According to r2SCAN+D4, KY(TeO3)2 in Pnma has a unit-cell volume (40 atoms) of 686.0 Å³.